DFT results

Q: What does r2SCAN+U give for Cr3 O8 Sr2 Y1 [P4/mmm, no. 123] (remark: metallic, and in good metals electrons carry most of the heat)?
A: The ratio of bulk to shear moduli (K/G) is 1.86, the longitudinal sound velocity is 6.96 km s⁻¹, the transverse sound velocity is 3.89 km s⁻¹, the average elastic wave velocity vm is 4.33 km s⁻¹, the characteristic Debye temperature Θ is 562 K and the minimum lattice thermal conductivity is 1.6 W m⁻¹ K⁻¹.